FeNiCl$_5$ [C2/c]
functional: r²SCAN+U+rVV10 shifted to the HSE06 gap
RI (long-wavelength limit): 1.98
ion-clamped dielectric constant: 3.94
589 nm refractive index: 2.13
long-wavelength Δn: 0.099
birefringence at a wavelength of 589 nm: 0.158
photon energy hν at the 1 per micron onset of direct absorption: 2.55 eV

cubic potassium cadmium fluoride [Pm$\bar{3}$m], electrons in the conduction band
functional: r²SCAN with spin–orbit coupling
thermopower S with 1e+18 carriers/cm³ at 300 K: -397 μV K⁻¹
thermopower S with 1e+19 carriers/cm³ at 300 K: -207 μV K⁻¹
thermopower S with 1e+20 carriers/cm³ at 300 K: -65 μV K⁻¹

C$_{24}$H$_{22}$Cu$_2$I$_2$N$_4$ [P$\bar{1}$]
functional: r²SCAN+rVV10
ΔH$_f$: -0.05 eV atom⁻¹

MnCoY$_2$O$_6$ [P2$_1$/c], (010) slab, 5.6 Å thick film
functional: r²SCAN
maximum site-projected spin moment: 3.203 Bohr magnetons

TaPaO5 [C2/c, #15]
functional: r²SCAN
magnetization M: 0.00 Bohr magnetons per atom

MoTaS$_3$Te [Imm2], neutral S vacancy (V$_{S}$) (site 2 of 3), 24-site supercell, all Δμ = 0 relative to the elemental phases
functional: r²SCAN+rVV10
E$_f$: 3.56 eV

HfFeAl5 [P4/mmm]
functional: r²SCAN
absolute value of the spin moment μ$_S$ at the Fe site (SOC included): 1.28 Bohr magnetons

RuCr$_3$Sr$_8$O$_{16}$ [I422]
functional: r²SCAN+U shifted to the HSE06 gap
calculated absorption onset relative to the band gap: 0.19 eV
photon energy hν at the 10 per micron onset of direct absorption: 2.43 eV
coefficient of direct absorption for 589 nm light: 2.0 per μm
ideal solar cell efficiency η (thickness L = 0.5 μm, direct absorption): 16.7 %